Simulation summary

Sc2In2As3F3 (space group C2), on the lattice of Sc2In2P3F3 / evGW0@r²SCAN / theoretical energy band gap: 0.72 eV